Simulation summary

| Crystal | Space group | Functional | Remark | Total magnetic moment per formula unit [μB] |
|---|---|---|---|---|
| MnCoSi (manganese cobalt silicide) | P6₃/mmc | HSE06 | other calculations of this phase find no net moment | 4.37 |